Simulation summary

We ran r²SCAN on Ca2Rh12Ge7 (#174) and found that its unit cell volume (21 atoms) is 327.6 Å³ and its volume per atom is 15.60 Å³. We ran PBEsol on Bi3Sb2Se (#164) and found that its unit-cell volume (Z = 1) is 179.3 Å³. When chalcopyrite CdSnAs2 is calculated with HSEsol, the unit cell volume is 440.2 Å³, the number of atoms in the cell is 16 and the volume per atom is 27.51 Å³. When C2H8I6N4S2 (#15) is calculated with r2SCAN+rVV10, the unit-cell volume (88 atoms) is 1722 Å³. We ran PBEsol on Rb2PuO2Br4 (C2/m) and found that its cell volume V is 546.9 Å³ and its number of formula units Z is 2. We ran PET-OMat-S (machine-learned potential) on Sb3As (#160) and found that its unit cell volume (hexagonal axes, Z = 3) is 353.6 Å³. When SrScSi (#129) is calculated with PBEsol, the cell volume (6 atoms) is 157.7 Å³. We ran r2SCAN+D3(BJ) on WHfSSe3 (#156) and found that its unit-cell volume is 131.4 Å³, its number of atoms in the cell is 6 and its volume per atom is 21.90 Å³. When Ti2O3S (#129) is calculated with r2SCAN+rVV10, the cell volume V (12 atoms) is 136.9 Å³ and the volume per atom is 11.41 Å³. We ran SevenNet-0 (machine-learned potential) on ordered Na0.5K0.5H (#160) and found that its cell volume V (hexagonal axes) is 230.0 Å³ and its number of atoms in the cell is 12. When quartz (SiO2) (#154) is calculated with PBEsol, the unit cell volume is 115.5 Å³ and the number of formula units Z is 3. When SeO2 (#135) is calculated with r2SCAN+D3(BJ), the unit cell volume is 348.3 Å³ and the number of formula units Z is 8. We ran vdW-DF-cx on ZrSnO3 (#148) and found that its cell volume (hexagonal axes, Z = 6) is 516.0 Å³ and its volume per atom is 17.20 Å³. When Ag2InGaTe4 (#121) is calculated with r2SCAN+D3(BJ)-ATM, the conventional cell volume is 509.8 Å³ and the number of formula units Z is 2. We ran r2SCAN+D4 on PbB4O7 (#31) and found that its unit cell volume (24 atoms) is 204.0 Å³ and its volume per atom is 8.500 Å³. We ran PBE on In4PSbAs2 (#25) and found that its unit cell volume is 245.4 Å³ and its number of atoms in the cell is 8.